Formula & Symmetry & System & Theory & Remark & Result \\
\hline
Zr2Pd3Au3 & No. 155 & - & r2SCAN & - & maximum ρλ over the transport axes 18.2 ×10⁻¹⁶ Ω m² \\
Mg2AgIn & No. 123 & - & r2SCAN & - & electric field gradient (EFG) Vzz at indium nuclei -1.87 ×10²¹ V/m²; electric field gradient asymmetry η at the indium nucleus 0.00; size of the In NMR quadrupolar coupling CQ 34.8 MHz; highest nuclear quadrupole resonance frequency of indium 5.80 MHz \\
Ge5Se6 & C2/m & - & r2SCAN+rVV10 & - & net magnetic moment μ 0.0 μ_B/atom \\
cubic potassium hexafluoromanganate(IV) & - & - & r2SCAN+U & without LO-TO splitting & maximum zone-center phonon frequency (no LO-TO splitting) 632 cm⁻¹ \\
Zn2FeRh3O8 & No. 166 & - & r2SCAN+U & - & phonon cutoff frequency 647 cm⁻¹; ⟨ωph⟩ 375 cm⁻¹; ΘD from the first moment of the phonon DOS 720 K; max. phononic bandgap width 11 cm⁻¹; phonon zero-point energy EZP 69.8 meV/atom; specific heat capacity at constant volume cV (T = 298 K) 0.419 J/g·K \\
ScInCrF6 & No. 5 & - & r2SCAN+U & without LO-TO splitting & maximum zone-center phonon frequency (no LO-TO splitting) 495 cm⁻¹ \\
K3Ga2As2 & No. 71 & - & r2SCAN+rVV10 & - & ε″ (interband, 0.5 eV) 0.00; ε″ (interband, 0.75 eV) 0.01; ε″ (interband, 1 eV) 0.34; ε″ (interband, 1.25 eV) 1.8; ε″ (interband, 1.5 eV) 4.3; ε″ (interband, 2 eV) 4.0 \\
fcc Cu(110) deposited on cubic HfO2(110), lattice match 4 & - & - & r2SCAN+rVV10 & this method failed a lab check: work of separation & ideal work of separation (W_sep) 1.35 J/m^2 \\
thiourea (CH4N2S) & No. 62 & ε_[001] = +1.2%, uniaxial & r2SCAN+D3(BJ) & - & strain-induced change in total energy 0.094 meV/atom; uniaxial tensile stress (negative in compression) 0.232 GPa \\
strontium metavanadate & No. 12 & - & r2SCAN shifted to the HSE06 gap & - & refractive index in the long-wavelength limit 2.16; electronic dielectric constant 4.65; index of refraction at 589 nm 2.24; long-wavelength birefringence 0.172; birefringence Δn at 589 nm 0.199; Abbe's number 18 \\
Zn5Te4S & No. 44 & (152) surface, outermost layer Zn, subsurface Zn3Te4S, from the bulk band edges & HSE06 & - & E_vac − E_VBM 5.5 eV \\
Cd2SnSTeSe & No. 63 & - & PET-OMat-S (machine-learned potential) & - & volume 26 Å³ per atom \\
RhIrPd & Pmmn & - & r2SCAN & - & maximum ρλ over the transport axes 5.98 ×10⁻¹⁶ Ω m² \\
Ca3Zn2Ga & P4/mmm & - & r2SCAN & - & occupation n_3d per Zn atom 10; occupied Zn 3d band centre relative to EF -7.18 eV; occupation n_4s per Ga atom 1.7; occupied Ga 4s band centre relative to EF -5.79 eV; occupation n_4p per Ga atom 3.0; occupied Ga 4p band centre relative to EF -1.37 eV \\
CaPdO3 & No. 62 & - & r2SCAN shifted to the HSE06 gap & - & refractive index at 589 nm for light polarized along a 4.55; b-axis refractive index at 589 nm 4.39; refractive index along the c axis at 589 nm 4.30 \\
RaSr7Al12O24Se2 & No. 160 & (10-14) surface & r2SCAN & - & surface energy σ 1.3 J/m^2 \\